Calculated properties

formula; symmetry; theory; remark; result
FeMn₃La₄Si₄; Pmm2; PW91; another spin order may be lower; total magnetic moment 5.49 μB/formula unit
Ba₂OTe; P4/nmm; r²SCAN; -; magnetic moment 0.00 μB per formula unit
CdNi₄Gd; F4̄3m; r²SCAN; -; magnetic moment 6.25 μB per formula unit
Mn₄CrTi₃; P4/mmm; PBEsol; -; net magnetic moment 0.77 μB per formula unit
CaLaH5; I41md; r²SCAN; -; net moment per formula unit 0.00 μB
BeB7; C2/m; r²SCAN+rVV10; -; magnetic moment 0.00 μB/formula unit
RuCo₂Zr₃; P4/mmm; r²SCAN; -; magnetic moment per formula unit 2.01 μB
Ni₂AgLiF₆; Cmcm; r²SCAN; -; magnetic moment per formula unit 0.00 μB
scheelite WCaO₄; -; r²SCAN+U; -; total magnetic moment per formula unit 0.00 μB
PtMgPr₂O₆; P2₁/c; r²SCAN; 4f moments left out; magnetic moment 0.00 μB per formula unit
Al₅GaFe₁₀; I422; r²SCAN; -; net moment 23.80 μB/formula unit
AgAsSe; Pnma; r²SCAN+rVV10; -; magnetic moment per formula unit 0.00 μB
PtNa; P6̄m2; r²SCAN; -; net magnetic moment 0.00 μB per formula unit
FeTe₂; P3̄m1; PBE; other calculations of this phase find no net moment; magnetic moment 1.14 μB/formula unit
Pt₂NpGe₂; P4/nmm; r²SCAN; -; total magnetic moment per formula unit 0.00 μB
ScLiS₂; R3̄m; r²SCAN; -; net moment 0.00 μB/formula unit
Hf5NbCo4; P4/mmm; PBEsol; another spin order may be lower; total magnetic moment per formula unit 1.47 μB
Mo₂YCsO₈; P3̄m1; r²SCAN; -; total magnetic moment 0.00 μB per formula unit
Hf2TiN2; R-3m; r²SCAN; -; net moment per formula unit 0.00 μB
Ni₂PdTiGe₂; P4mm; HISS; another spin order may be lower; magnetic moment 2.35 μB per formula unit
PuOF; P4/nmm; r²SCAN; -; magnetic moment 0.00 μB per formula unit
PdCoZr₄; P4/mmm; rev-vdW-DF2; another spin order may be lower; total magnetic moment 0.52 μB per formula unit
Ca₃LaB₃O₉; Amm2; r²SCAN; -; magnetic moment 0.00 μB/formula unit
Co3Ag2Al; C2/m; PBEsol+SOC; another spin order may be lower; net moment per formula unit 4.50 μB
ZnCd₄Se₅; R3m; r²SCAN+rVV10; -; M_tot per f.u. 0.00 μ_B
CuFeSeS; P2; r²SCAN; -; total spin moment 0.00 μB per formula unit
RuBi₇Ag₈F₃₂; I4/mmm; r²SCAN0; the magnetic order is undecided; total magnetic moment 5.00 μB per formula unit
MgCr5Se8; F-43m; HSE06; -; total magnetic moment 16.00 μB per formula unit
Zr₂Be₂Ba₄NaB₆O₁₈Cl₃; P4₂nm; PBEsol; -; total spin moment 0.00 μB/formula unit
SrSeO₃; P2₁/m; r²SCAN+rVV10; -; magnetic moment per formula unit 0.00 μB
MoCrN₂; P4/mmm; WC; another spin order may be lower; magnetic moment per formula unit 1.84 μB
ZnCuMg; Imma; r²SCAN; -; net magnetic moment 0.00 μB per formula unit